Computed values

When Ca1 Ga1 Ge1 H1 (P3m1) is calculated with derived from r2SCAN and from the RPA on formation and cohesion (on r2SCAN's orbitals), the discrepancy in energy of formation between the random-phase approximation and the exchange-correlation functional is 0.069 eV/atom.